Crystal, Space group, Theory, Average distance from K to its 6 nearest neighbors [Å], Average distance from Na to its 6 nearest neighbors [Å]
CsK2Na2H5, C2/m, r2SCAN, 2.755, 2.683